Calculations on a V(Sb) center in lapieite (CuNiSbS3) with r2SCAN with HSE06 band edges yield a transition level ε(+/-) measured from the VBM of 0.38 eV, a transition level ε(+/-) measured down from the CBM of 1.04 eV, a transition level ε(-/2-) measured from the VBM of 0.68 eV, a transition level ε(-/2-) measured down from the CBM of 0.74 eV, a transition level ε(2-/3-) measured from the VBM of 1.11 eV and a transition level ε(2-/3-) measured down from the CBM of 0.31 eV.
With r2SCAN with HSE06 band edges, we obtain for a Vac(O) center in columbite-type magnesium metavanadate (#60) (site 8d at 0.08 0.12 0.6) (remark: further charges may be stable) a transition level ε(2+/+) measured from the VBM of 2.57 eV and a transition level ε(2+/+) measured down from the CBM of 0.99 eV.